Calculated properties

Crystal  Symmetry  Theory  Result
Sb(SO4)2  P-3m1  r²SCAN+rVV10  electrons per atom (filled shells, O 2p) 4.8; band centre from the Fermi level (filled shells, O 2p) -4.50 eV
Pd2La3Sb4  C2/m  r²SCAN+rVV10  electrons per atom (filled shells, La 5d) 2.1; band centre from the Fermi level (filled shells, La 5d) -2.55 eV; electrons per atom (filled shells, La 4f) 0.2; band centre from the Fermi level (filled shells, La 4f) -1.66 eV; electrons per atom (filled shells, Pd 4d) 9.3; band centre from the Fermi level (filled shells, Pd 4d) -3.36 eV
CuNiMgSc  F-43m  r2SCAN  electrons per atom (filled shells, Sc 3d) 2.1; band centre from the Fermi level (filled shells, Sc 3d) -2.00 eV; electrons per atom (filled shells, Ni 3d) 9.0; band centre from the Fermi level (filled shells, Ni 3d) -1.71 eV; electrons per atom (filled shells, Cu 3d) 9.7; band centre from the Fermi level (filled shells, Cu 3d) -3.36 eV
CoSF  P2/m  r2SCAN  electrons per atom (filled shells, Co 3d) 7.4; band centre from the valence band top (filled shells, Co 3d) -1.89 eV; electrons per atom (filled shells, S 3p) 4.2; band centre from the valence band top (filled shells, S 3p) -4.28 eV; electrons per atom (filled shells, F 2p) 5.7; band centre from the valence band top (filled shells, F 2p) -5.30 eV
CuIr3La6  P2_1/m  r2SCAN  electrons per atom (filled shells, Cu 3d) 9.7; band centre from the Fermi level (filled shells, Cu 3d) -2.97 eV
GaSrAtO6  P-31c  r2SCAN  electrons per atom (filled shells, Ga 4s) 0.5; band centre from the valence band top (filled shells, Ga 4s) -5.06 eV; electrons per atom (filled shells, Ga 4p) 0.7; band centre from the valence band top (filled shells, Ga 4p) -3.09 eV; electrons per atom (filled shells, At 6p) 1.5; band centre from the valence band top (filled shells, At 6p) -4.93 eV
Ga11InAg  C2/m  r2SCAN  electrons per atom (filled shells, Ga 4s) 1.2; band centre from the Fermi level (filled shells, Ga 4s) -5.55 eV; electrons per atom (filled shells, Ga 4p) 1.9; band centre from the Fermi level (filled shells, Ga 4p) -4.12 eV
InNpO4  Cmmm  r²SCAN+U  electrons per atom (filled shells, In 5s) 0.6; band centre from the valence band top (filled shells, In 5s) -6.01 eV; electrons per atom (filled shells, In 5p) 0.7; band centre from the valence band top (filled shells, In 5p) -4.26 eV; electrons per atom (filled shells, Np 6d) 1.5; band centre from the valence band top (filled shells, Np 6d) -3.99 eV